DFT results

With r2SCAN+rVV10, we obtain for monolayer GaSe on Rh(110) an unrelaxed work of separation W_sep of 1.235 J/m2, an interface distance d of 2.248 Å and a work function Φ of the contact of 4.518 eV.